SrLaRh5As2 in P4/mmm by r2SCAN => energy above hull 33 meV/atom, cohesive energy 5.04 eV/atom, states at Fermi level 0.45 per eV per atom, unenhanced Sommerfeld coefficient 9.54 mJ/(mol K²), density 8.89 g/cm³
SiO2 in I-42d by r2SCAN => isochoric heat capacity (50 K) 6.0 J/(mol K), isochoric heat capacity (100 K) 15.6 J/(mol K), isochoric heat capacity (200 K) 32.4 J/(mol K), isochoric heat capacity (298 K) 44.1 J/(mol K), isochoric heat capacity (600 K) 62.1 J/(mol K), isochoric heat capacity (1000 K) 69.6 J/(mol K) [experimental value: SiO2 (quartz α): heat capacity 44.43 J/(mol K)]
Mo2Si in I4/mcm, #140 by PBEsol+DMFT => electronic heat capacity coefficient γ 6.030 mJ/(mol K²)
ZrTiPdCu in P4mm, #99 by r2SCAN => energy above hull 49 meV/atom, cohesive energy 4.95 eV/atom, states at Fermi level 0.52 per eV per atom, unenhanced Sommerfeld coefficient 4.88 mJ/(mol K²), density 7.82 g/cm³
Sc2VInN in P4/mmm by r2SCAN => energy above hull 38 meV/atom, cohesive energy 5.04 eV/atom, states at Fermi level 0.37 per eV per atom, unenhanced Sommerfeld coefficient 4.30 mJ/(mol K²), density 5.47 g/cm³
Mg3Pd2Ga4 in C2/m, #12 by r2SCAN => energy above hull 26 meV/atom, cohesive energy 3.18 eV/atom, states at Fermi level 0.24 per eV per atom, unenhanced Sommerfeld coefficient 5.13 mJ/(mol K²), density 6.17 g/cm³
RhCo2Pt2Al5 in P4/mmm, #123 by PBEsol+DMFT => electronic heat capacity coefficient γ 21.23 mJ/(mol K²)
TiNb2B2 in P4/mbm, #127 by PBEsol+DMFT => electronic heat capacity coefficient γ 9.045 mJ/(mol K²)